[r²SCAN+rVV10] wurtzite-stannite CdCu₂SiS₄: weighted surface energy γ̄ (Wulff shape) = 0.55 J m-2, formation energy E_f of 5 nm NPs = -0.549 eV/atom